First-principles data

When Mg2O7Te2 [Cm, monoclinic] is calculated with r2SCAN meta-GGA, the highest phonon frequency ω_max is 854 1/cm, the highest LO phonon frequency at Γ is 854 1/cm, the phonon band centre is 382 1/cm, the Debye temperature from the mean phonon frequency is 732 K, the width of the largest phonon bandgap is 21 1/cm and the phonon zero-point energy EZP is 71.0 meV atom⁻¹.

We ran r2SCAN meta-GGA on pseudo-hollandite Cr5S8Tl and found that its elastic stiffness constant C46 is 10.1 GPa.

We ran r²SCAN+U on BCsFeHO9P2 [P21/c, monoclinic] and found that its Neel temperature is 20 K, its mean-field estimate of the ordering temperature is 48 K, its TCW is -63 K, its bandwidth of spin-wave excitations is 5.7 meV, its largest spin-wave velocity is 2.5 km/s and its minimum spin-wave velocity is 1.0 km/s.

When Al2Br8Rh [C2/m, monoclinic] is calculated with r²SCAN+rVV10, the CBM effective mass is 8.80 m₀.

When CuF8InNa2 [P-1, triclinic] is calculated with r2SCAN meta-GGA, the mean Bader charge on sodium atoms is 0.91 e, the mean Bader charge on copper atoms is 1.61 e, the mean Bader charge on indium atoms is 2.19 e and the mean Bader charge on fluorine atoms is -0.70 e.

When In2O5Sr2 [C2/m, monoclinic] is calculated with r2SCAN meta-GGA, the elastic stiffness constant C44 is 58.4 GPa, the elastic stiffness constant C55 is 37.1 GPa, the elastic stiffness constant C66 is 77.5 GPa, the elastic stiffness constant C15 is 16.8 GPa, the elastic stiffness constant C25 is -9.3 GPa and the elastic stiffness constant C35 is -3.3 GPa.

When K3Rb3S4Te2 [P-62m, hexagonal] is calculated with r²SCAN+rVV10, the per-atom electron population of the occupied Rb(4p) states is 6.0, the centre of gravity of the occupied Rb 4p states with respect to the top of the valence band is -11.26 eV, the per-atom electron population of the occupied K(3p) states is 6.0, the centre of gravity of the occupied K 3p states with respect to the top of the valence band is -13.59 eV, the per-atom electron population of the occupied Te(5s) states is 1.8 and the centre of gravity of the occupied Te 5s states with respect to the top of the valence band is -10.18 eV.

When quadruple perovskite Cu3Fe4O12Y [Im-3, cubic] is calculated with r²SCAN+U shifted to the HSE06 gap, the zero-frequency electronic refractive index is 2.83, the high-frequency dielectric constant is 7.99, the index of refraction at 589 nm is 4.03, the threshold energy for direct absorption of 1 per micrometer is 2.07 eV, the calculated blueshift of the absorption onset from the bandgap is 0.00 eV and the threshold energy for direct absorption of 10 per micrometer is 2.20 eV.